DFT results

BLYP predicts that TaPtCu₄ in F4̄3m has a unit cell volume (Z = 4) of 329.4 Å³.

r2SCAN meta-GGA predicts that LiPuAs₂ in Pm has a unit cell volume of 326.4 Å³, a number of formula units Z of 4 and a volume per atom of 20.40 Å³.

HSEsol predicts that BiTh₃Se₄Cl in Pm has a unit cell volume (Z = 1) of 228.2 Å³ and a volume per atom of 25.36 Å³.

r2SCAN+U gives LiNiSiO₄ in Pnma a unit cell volume (Z = 4) of 261.5 Å³.

LDA+U gives Pt₂GeO₆ in C2/m a unit cell volume (18 atoms) of 197.1 Å³ and a volume per atom of 10.95 Å³.

MEAM (force field) gives Si₇C in P4̄m2 a unit cell volume (Z = 1) of 140.4 Å³ and a volume per atom of 17.55 Å³.

PBE+D3(BJ) predicts that ScSb3Se3Te3 in R3m has a unit cell volume (hexagonal axes) of 841.3 Å³ and a number of atoms in the cell of 30.

DFT (PBEsol) gives RuMoN₂ in R3̄m a unit cell volume (hexagonal axes) of 115.6 Å³ and a number of formula units Z of 3.

DFT (PBE) gives HfZr2TiS8 in I-42m a unit cell volume (24 atoms) of 492.4 Å³.

HSE06 hybrid DFT predicts that Hf₂Ru in P3̄m1 has a unit cell volume of 110.1 Å³ and a number of formula units Z of 2.

r2SCAN+rVV10 predicts that HfTi₃O₈ in P1̄ has a unit cell volume of 299.0 Å³, a number of formula units Z of 2 and a volume per atom of 12.46 Å³.

DFT-LDA gives BaPdPb₃ in I4mm a unit cell volume of 282.3 Å³ and a number of atoms in the cell of 10.

SevenNet-0 (machine-learned potential) gives BaCaLiMgZn₂ in Pm a unit cell volume of 318.0 Å³ and a number of atoms in the cell of 12.

SevenNet-0 (machine-learned potential) predicts that Hf₆ZnBi₂ in P6̄2m has a unit cell volume (Z = 1) of 200.6 Å³.

optB86b-vdW predicts that ZnRe₂O₈ in P3̄m1 has a unit cell volume of 175.9 Å³, a number of formula units Z of 1 and a volume per atom of 15.99 Å³.

r2SCAN meta-GGA predicts that PuB₄O₈ in C2/c has a unit cell volume (Z = 4) of 443.0 Å³.

r2SCAN+rVV10 gives SmTe₂ in P4/nmm a unit cell volume (6 atoms) of 179.0 Å³ and a volume per atom of 29.83 Å³.

r2SCAN meta-GGA predicts that Y₆Ag₅Sn in Immm has a unit cell volume of 585.4 Å³ and a number of formula units Z of 2.

DFT (PBEsol) predicts that Ce₂IrRh₅B₂ in I4/mmm has a unit cell volume of 293.3 Å³, a number of atoms in the cell of 20 and a volume per atom of 14.66 Å³.

DFT (PBE) gives Sc₅Ge₃ in P6₃/mcm a unit cell volume (16 atoms) of 324.8 Å³.

DFT (PBEsol) predicts that Hf₄BP₃ in Pm3̄m has a unit cell volume (8 atoms) of 132.4 Å³.

r2SCAN meta-GGA gives NdBN₂ in R3̄c a unit cell volume (hexagonal axes) of 886.3 Å³ and a number of atoms in the cell of 72.

r2SCAN+rVV10 gives AcAlF₆ in P4/nmm a unit cell volume of 234.7 Å³, a number of atoms in the cell of 16 and a volume per atom of 14.67 Å³.

r2SCAN meta-GGA predicts that NaAl₄Mo₃Re₄O₂₇ in Pmc2₁ has a unit cell volume (78 atoms) of 1007 Å³ and a volume per atom of 12.91 Å³.